Simulation summary

[DFT (PBEsol)] CrPt5 (space group Pm): unit cell volume (Z = 1) = 88.12 Å³
[PBE+U] Mn2ZnO3 (space group Immm): unit cell volume (12 atoms) = 131.9 Å³
[MACE-MPA-0 (machine-learned potential)] Ca2CuS3 (space group C2/m): unit cell volume = 254.2 Å³, number of atoms in the cell = 12, volume per atom = 21.18 Å³
[DFT (r2SCAN)] ZrScInAl (space group I4/mmm): unit cell volume (16 atoms) = 329.6 Å³
[DFT (PBEsol)] RbAcSe2 (space group P6_3/mmc): unit cell volume (Z = 2) = 282.3 Å³
[r2SCAN+rVV10] Hf6FeAs2 (space group P-62m): unit cell volume (Z = 1) = 165.9 Å³
[AM05] Ta6AuSb (space group Pm-3): volume of the conventional unit cell (8 atoms) = 141.6 Å³
[DFT (r2SCAN)] Ni3AlO3N (space group Pm-3m): volume of the unit cell (8 atoms) = 70.32 Å³
[PBE+D3(BJ)] WZrS3Te (space group P-6m2): unit cell volume = 244.6 Å³, number of formula units Z = 2
[PBE+D3(BJ)] rock-salt calcium telluride: unit cell volume (8 atoms) = 248.3 Å³
[PET-OMat-S (machine-learned potential)] NbCoCu (space group Imma): volume of the unit cell (Z = 4) = 159.6 Å³
[r2SCAN+U] NaPuMo2O8 (space group I-4): cell volume V (Z = 2) = 319.0 Å³, volume per atom = 13.29 Å³
[rev-vdW-DF2] ordered As2S1.5Te1.5 (space group Cm): volume of the conventional unit cell = 491.7 Å³, number of atoms in the cell = 20, volume per atom = 24.59 Å³
[DFT (r2SCAN)] In2AlSb3 (space group Imm2): unit cell volume (12 atoms) = 397.5 Å³, volume per atom = 33.12 Å³
[DFT (r2SCAN)] Mg16Al12Sn (space group I-43m): volume of the unit cell (58 atoms) = 1150 Å³, volume per atom = 19.83 Å³
[HSE06+D3] CsC2NS2O4F6 (space group C2/c): unit cell volume = 2118 Å³, number of formula units Z = 8
[HSE12s] half-Heusler TiPtGe (space group F-43m): cell volume V = 207.2 Å³, number of atoms in the cell = 12
[PET-OMAD-S (machine-learned potential)] NbCu (space group P4/mmm): conventional cell volume = 29.02 Å³, number of atoms in the cell = 2, volume per atom = 14.51 Å³
[EAM (force field)] Fe2Pt3PdNi2 (space group Pmm2): unit-cell volume (8 atoms) = 102.3 Å³
[r2SCAN+rVV10] RbFeZnAs2 (space group Cmme): volume of the conventional unit cell = 462.8 Å³, number of atoms in the cell = 20
[PBEsol+D3(BJ)] MgHg2Pb2S5 (space group Imm2): cell volume = 556.2 Å³, number of formula units Z = 2, volume per atom = 27.81 Å³
[DFT (PBE)] SnSiGe (space group Cm): volume of the conventional unit cell (12 atoms) = 315.8 Å³, volume per atom = 26.32 Å³
[OFR2] Nb2MoW5 (space group Immm): volume of the conventional unit cell = 257.8 Å³, number of formula units Z = 2
[DFT (PBEsol)] Sc4YN5 (space group R-3m): unit cell volume (hexagonal axes) = 353.7 Å³, number of atoms in the cell = 30